Computed values

CuInTe2 in I-42d by HSE06 => calculated E_g 0.69 eV [experimental value: band gap 0.97 eV (chalcopyrite, single crystal, 1.1e+17 carriers per cm³, 300 K, n-type, annealed in In, optical absorption)]
θ-TaN in P-6m2, +4.5% uniaxial strain along [0001] by LDA => calculated E_g 0.00 eV [experimental value: unstrained TaN (ε, hexagonal B35): band gap 0 eV (a metal, no gap)]